Computed values

VCoSi (F-43m), carriers: holes / PBEsol, with HSE06's band energies / full-matrix-element hole mobility along the axis where it is largest: 58 cm²/Vs / hole weighted mobility μw (mobility × DOS mass^(3/2)): 520 cm²/Vs / hole momentum relaxation time: 46 fs / thermopower magnitude at a hole density of 10¹⁸ cm⁻³ from the same model: 650 μV/K / acoustic-phonon contribution to the hole resistivity, to the nearest 5%: 20 % / hole DOS effective mass from the HSE06 band structure: 4.31 m_0